Formula  Symmetry  Functional  Remark  Energy above the convex hull [meV per atom]  Volumetric mass density [g/cm^3]
Rb2LaDyS4  P2/m  r2SCAN+rVV10  4f levels left out  12  4.36